At the r2SCAN+rVV10 level, amorphous Zr94Sc6 oxide (remark: a learned potential made the glass; this method failed its lab check; its conductivities tend to be low) shows a thermal conductivity (Allen-Feldman, 600 K) of 1.23 W/(m·K).
According to HSE06, LiInSnO4 [Imma] has a calculated band-gap energy of 3.87 eV.